Simulation summary

NbGe (niobium germanide) (Cmcm) by r²SCAN → formation energy -0.27 eV per atom
Co₃In₃P₄ (cobalt indium phosphide) (Cmc2₁), spin-unpolarized by r2SCAN+rVV10 → formation energy -0.22 eV per atom
BaTaO3 (Pm-3m) by r²SCAN → formation energy -3.14 eV per atom
Ag₃GaSiO₅ (P3) by r²SCAN → formation energy -1.35 eV per atom
C13H11N (Pc) by r2SCAN+rVV10 → formation energy 0.02 eV per atom
Y₆SiSe₂S₃ (C2/m) by r²SCAN → formation energy -2.01 eV per atom
Co₂Fe₀.₂₅Hf₀.₇₅Al (Fm3̄m), substitutionally disordered alloy by r²SCAN → formation energy -0.47 eV per atom
Hg₃Zn₄Se₇ (mercury zinc selenide) (I4̄m2) by PET-OMAD-S (machine-learned potential) → formation energy -0.46 eV per atom
hexagonal CuS, at the r2SCAN geometry by RPA → formation energy -0.26 eV per atom; vs lab value: formation enthalpy -53.1 kJ/mol (covellite, 298.15 K)
Hf₃Ru₄Sb (hafnium ruthenium antimonide) (R3̄m) by BEEF-vdW → formation energy -0.65 eV per atom
MgGeₓSi₁₋ₓAs₂ (x = 0.375) (I4̄2d), substitutionally disordered alloy by r²SCAN → formation energy -0.40 eV per atom
PuOs₂Ge₂ (plutonium osmium germanide) (I4/mmm) by GGA-PBEsol → formation energy -0.28 eV per atom
VZn₁₃ intermetallic (C2/m) by r²SCAN → formation energy -0.01 eV per atom
AuInTeSe (P1) by LDA (remark: doubtful: it includes the strain energy of another functional's geometry) → formation energy -0.15 eV per atom
Cu₃Ga intermetallic (Fm3̄m) by OFR2 → formation energy -0.08 eV per atom
Sr₂Pt₄CuSb₃ (strontium platinum copper antimonide) (P4̄m2) by r²SCAN → formation energy -0.79 eV per atom
AuSe (gold selenide) (C2/m) by vdW-DF3-opt2 → formation energy -0.06 eV per atom; vs lab value: formation enthalpy -3.9 kJ/mol (β, 298 K)
Mo₂CoAl₃ intermetallic (R3̄m) by SevenNet-l3i5 (machine-learned potential) → formation energy -0.29 eV per atom
TlSnAsF₆ (P3) by r2SCAN+rVV10 → formation energy -2.25 eV per atom
K₂Li₂TlHg₂VS₈ (P222) by r²SCAN → formation energy -0.87 eV per atom
CuCd₂AlS₄ (copper cadmium aluminum sulfide) (I4̄2m) by HSE → formation energy -0.86 eV per atom
Bi₂IrO₆ (bismuth iridium oxide) (P4₂/mnm) by r²SCAN → formation energy -1.01 eV per atom
CuIrAl₁₀ intermetallic (Pmmm), 1/1 superlattice by GGA-PBEsol → formation energy -0.19 eV per atom
Ra₂UTiO₆ (radium uranium titanium oxide) (I4/mmm) by r2SCAN+U → formation energy -3.35 eV per atom
Rb₂CoO₄ (rubidium cobalt oxide) (Pnma) by r2SCAN+U → formation energy -1.10 eV per atom
NaRa2PuO6 (Fm-3m) by r²SCAN → formation energy -2.75 eV per atom
AgAl₅Se₈ (silver aluminum selenide) (P4̄2m) by GGA-PBEsol → formation energy -0.73 eV per atom
CdMg₃TeSSe₂ (Amm2) by HSE (remark: doubtful: it includes the strain energy of another functional's geometry) → formation energy -1.17 eV per atom
Ba2Pt3AuSn4 (P-4m2) by r2SCAN+D3(BJ)+SOC → formation energy -0.79 eV per atom
Ti₆CoRh₅ intermetallic (Cmmm) by r²SCAN → formation energy -0.72 eV per atom
zinc-blende BeSe (F-43m) by HSEsol → formation energy -0.96 eV per atom
Au₂B₂SeS₃ (C2) by r²SCAN → formation energy -0.09 eV per atom